Simulation summary

## monoclinic BaLaZrN3 in P2_1/m
r²SCAN results
vibrational free energy (50 K): 48 meV/atom
vibrational free energy (100 K): 45 meV/atom
vibrational free energy (200 K): 31 meV/atom
vibrational free energy (298 K): 8 meV/atom
vibrational free energy (600 K): -103 meV/atom
vibrational free energy (1000 K): -308 meV/atom

## tetragonal LaMn2Ge2 in I4/mmm
r²SCAN results
vibrational free energy (50 K): 28 meV/atom
vibrational free energy (100 K): 24 meV/atom
vibrational free energy (200 K): 5 meV/atom
vibrational free energy (298 K): -26 meV/atom
vibrational free energy (600 K): -165 meV/atom
vibrational free energy (1000 K): -407 meV/atom

## triclinic Y6PdBr10 in P-1
r2SCAN+rVV10 results
vibrational free energy (50 K): 21 meV/atom
vibrational free energy (100 K): 14 meV/atom
vibrational free energy (200 K): -14 meV/atom
vibrational free energy (298 K): -52 meV/atom
vibrational free energy (600 K): -216 meV/atom
vibrational free energy (1000 K): -492 meV/atom

## Sc3SnO in P4/mbm
r²SCAN results
vibrational free energy (50 K): 40 meV/atom
vibrational free energy (100 K): 37 meV/atom
vibrational free energy (200 K): 23 meV/atom
vibrational free energy (298 K): -2 meV/atom
vibrational free energy (600 K): -118 meV/atom
vibrational free energy (1000 K): -331 meV/atom

## DyGaO3 in Pnma
r²SCAN results
vibrational free energy (50 K): 63 meV/atom
vibrational free energy (100 K): 61 meV/atom
vibrational free energy (200 K): 52 meV/atom
vibrational free energy (298 K): 36 meV/atom
vibrational free energy (600 K): -53 meV/atom
vibrational free energy (1000 K): -225 meV/atom

## monoclinic Ca2MnTa2O8 in C2/c
r2SCAN+U results
vibrational free energy (50 K): 64 meV/atom
vibrational free energy (100 K): 62 meV/atom
vibrational free energy (200 K): 52 meV/atom
vibrational free energy (298 K): 34 meV/atom
vibrational free energy (600 K): -57 meV/atom
vibrational free energy (1000 K): -233 meV/atom

## AsS2 in P-1
r2SCAN+rVV10 results
vibrational free energy (50 K): 37 meV/atom
vibrational free energy (100 K): 33 meV/atom
vibrational free energy (200 K): 15 meV/atom
vibrational free energy (298 K): -13 meV/atom
vibrational free energy (600 K): -142 meV/atom
vibrational free energy (1000 K): -371 meV/atom

## NdZnAsO in P4/nmm
r²SCAN results
vibrational free energy (50 K): 38 meV/atom
vibrational free energy (100 K): 34 meV/atom
vibrational free energy (200 K): 16 meV/atom
vibrational free energy (298 K): -12 meV/atom
vibrational free energy (600 K): -140 meV/atom
vibrational free energy (1000 K): -367 meV/atom

## MgWO4 in P2/c
r²SCAN results
vibrational free energy (50 K): 75 meV/atom
vibrational free energy (100 K): 74 meV/atom
vibrational free energy (200 K): 66 meV/atom
vibrational free energy (298 K): 51 meV/atom
vibrational free energy (600 K): -28 meV/atom
vibrational free energy (1000 K): -187 meV/atom

## hexagonal BaAgBi in P6_3/mmc
r2SCAN+rVV10 results
vibrational free energy (50 K): 12 meV/atom
vibrational free energy (100 K): 3 meV/atom
vibrational free energy (200 K): -33 meV/atom
vibrational free energy (298 K): -81 meV/atom
vibrational free energy (600 K): -271 meV/atom
vibrational free energy (1000 K): -585 meV/atom

## orthorhombic Ca7IrN6 in Ibam
r²SCAN results
vibrational free energy (50 K): 53 meV/atom
vibrational free energy (100 K): 52 meV/atom
vibrational free energy (200 K): 41 meV/atom
vibrational free energy (298 K): 22 meV/atom
vibrational free energy (600 K): -75 meV/atom
vibrational free energy (1000 K): -262 meV/atom

## hexagonal yttrium indate in P6_3cm
r²SCAN results
vibrational free energy (50 K): 60 meV/atom
vibrational free energy (100 K): 58 meV/atom
vibrational free energy (200 K): 49 meV/atom
vibrational free energy (298 K): 31 meV/atom
vibrational free energy (600 K): -60 meV/atom
vibrational free energy (1000 K): -237 meV/atom

## triclinic MgSb2F12 (magnesium hexafluoroantimonate) in P-1
r2SCAN+rVV10 results
vibrational free energy (50 K): 59 meV/atom
vibrational free energy (100 K): 57 meV/atom
vibrational free energy (200 K): 45 meV/atom
vibrational free energy (298 K): 25 meV/atom
vibrational free energy (600 K): -73 meV/atom
vibrational free energy (1000 K): -259 meV/atom

## orthorhombic SiAs2 in Pbam
r2SCAN+rVV10 results
vibrational free energy (50 K): 41 meV/atom
vibrational free energy (100 K): 38 meV/atom
vibrational free energy (200 K): 22 meV/atom
vibrational free energy (298 K): -4 meV/atom
vibrational free energy (600 K): -125 meV/atom
vibrational free energy (1000 K): -342 meV/atom

## B2 AuZn in Pm-3m
r²SCAN results
vibrational free energy (50 K): 16 meV/atom
vibrational free energy (100 K): 7 meV/atom
vibrational free energy (200 K): -26 meV/atom
vibrational free energy (298 K): -71 meV/atom
vibrational free energy (600 K): -252 meV/atom
vibrational free energy (1000 K): -553 meV/atom

## orthorhombic InSbS4 in Imma
r²SCAN results
vibrational free energy (50 K): 37 meV/atom
vibrational free energy (100 K): 34 meV/atom
vibrational free energy (200 K): 18 meV/atom
vibrational free energy (600 K): -131 meV/atom
vibrational free energy (1000 K): -353 meV/atom

## cubic Co21Ge2B6 in Fm-3m
r²SCAN results
vibrational free energy (50 K): 51 meV/atom
vibrational free energy (100 K): 50 meV/atom
vibrational free energy (200 K): 39 meV/atom
vibrational free energy (298 K): 19 meV/atom
vibrational free energy (600 K): -81 meV/atom
vibrational free energy (1000 K): -271 meV/atom

## monoclinic Na2H2P2O6·6H2O in C2/c
r2SCAN+rVV10 results
vibrational free energy (50 K): 187 meV/atom
vibrational free energy (100 K): 186 meV/atom
vibrational free energy (200 K): 180 meV/atom
vibrational free energy (298 K): 168 meV/atom
vibrational free energy (600 K): 108 meV/atom
vibrational free energy (1000 K): -13 meV/atom

## SrTe3O8 in P42/m
r²SCAN results
vibrational free energy (50 K): 65 meV/atom
vibrational free energy (100 K): 63 meV/atom
vibrational free energy (200 K): 53 meV/atom
vibrational free energy (298 K): 35 meV/atom
vibrational free energy (600 K): -55 meV/atom
vibrational free energy (1000 K): -230 meV/atom

## double perovskite Ca2FeSbO6
r2SCAN+U results
vibrational free energy (50 K): 64 meV/atom
vibrational free energy (100 K): 63 meV/atom
vibrational free energy (200 K): 55 meV/atom
vibrational free energy (298 K): 39 meV/atom
vibrational free energy (600 K): -46 meV/atom
vibrational free energy (1000 K): -214 meV/atom

## trigonal BaSnTeO6 in P-31c
r²SCAN results
vibrational free energy (50 K): 67 meV/atom
vibrational free energy (100 K): 65 meV/atom
vibrational free energy (200 K): 54 meV/atom
vibrational free energy (298 K): 37 meV/atom
vibrational free energy (600 K): -54 meV/atom
vibrational free energy (1000 K): -229 meV/atom

## tetragonal CaMg30VO32 in P4/mmm
r2SCAN+U results
vibrational free energy (50 K): 73 meV/atom
vibrational free energy (100 K): 73 meV/atom
vibrational free energy (200 K): 68 meV/atom
vibrational free energy (298 K): 57 meV/atom
vibrational free energy (600 K): -11 meV/atom
vibrational free energy (1000 K): -157 meV/atom

## tetragonal Ag2BeSnTe4 in I-42m
r2SCAN+rVV10 results
vibrational free energy (50 K): 24 meV/atom
vibrational free energy (100 K): 16 meV/atom
vibrational free energy (200 K): -12 meV/atom
vibrational free energy (298 K): -51 meV/atom
vibrational free energy (600 K): -215 meV/atom
vibrational free energy (1000 K): -492 meV/atom

## HfAu3 in Pmmn
r²SCAN results
vibrational free energy (50 K): 16 meV/atom
vibrational free energy (100 K): 9 meV/atom
vibrational free energy (200 K): -21 meV/atom
vibrational free energy (298 K): -64 meV/atom
vibrational free energy (600 K): -237 meV/atom
vibrational free energy (1000 K): -528 meV/atom

## tetragonal Ti4TaC5 in I4/m
r²SCAN results
vibrational free energy (50 K): 81 meV/atom
vibrational free energy (100 K): 80 meV/atom
vibrational free energy (200 K): 75 meV/atom
vibrational free energy (298 K): 64 meV/atom
vibrational free energy (600 K): -4 meV/atom
vibrational free energy (1000 K): -147 meV/atom

## cubic VIrGe in F-43m
r²SCAN results
vibrational free energy (50 K): 37 meV/atom
vibrational free energy (100 K): 35 meV/atom
vibrational free energy (200 K): 20 meV/atom
vibrational free energy (298 K): -5 meV/atom
vibrational free energy (600 K): -124 meV/atom
vibrational free energy (1000 K): -340 meV/atom

## orthorhombic PN2H (phosphorus nitride imide) in P2_12_12_1
r²SCAN results
vibrational free energy (50 K): 167 meV/atom
vibrational free energy (100 K): 167 meV/atom
vibrational free energy (200 K): 163 meV/atom
vibrational free energy (298 K): 156 meV/atom
vibrational free energy (600 K): 112 meV/atom
vibrational free energy (1000 K): 9 meV/atom

## cubic NbFeRuGa in F-43m
r²SCAN results
vibrational free energy (50 K): 37 meV/atom
vibrational free energy (100 K): 35 meV/atom
vibrational free energy (200 K): 22 meV/atom
vibrational free energy (298 K): -2 meV/atom
vibrational free energy (600 K): -118 meV/atom
vibrational free energy (1000 K): -330 meV/atom

## monoclinic ZrVSi2O7 in C2
r2SCAN+U results
vibrational free energy (50 K): 87 meV/atom
vibrational free energy (100 K): 86 meV/atom
vibrational free energy (200 K): 79 meV/atom
vibrational free energy (298 K): 66 meV/atom
vibrational free energy (600 K): -5 meV/atom
vibrational free energy (1000 K): -152 meV/atom

## monoclinic disilver carbonate
r²SCAN results
vibrational free energy (50 K): 81 meV/atom
vibrational free energy (100 K): 77 meV/atom
vibrational free energy (200 K): 60 meV/atom
vibrational free energy (298 K): 36 meV/atom
vibrational free energy (600 K): -71 meV/atom
vibrational free energy (1000 K): -265 meV/atom

## defect chalcopyrite CdGa2Te4 in I-4
r2SCAN+rVV10 results
vibrational free energy (50 K): 21 meV/atom
vibrational free energy (100 K): 14 meV/atom
vibrational free energy (200 K): -14 meV/atom
vibrational free energy (298 K): -53 meV/atom
vibrational free energy (600 K): -218 meV/atom
vibrational free energy (1000 K): -495 meV/atom

## Sn2(BF4)F3 in Pnma
r2SCAN+rVV10 results
vibrational free energy (50 K): 59 meV/atom
vibrational free energy (100 K): 54 meV/atom
vibrational free energy (200 K): 37 meV/atom
vibrational free energy (298 K): 11 meV/atom
vibrational free energy (600 K): -107 meV/atom
vibrational free energy (1000 K): -317 meV/atom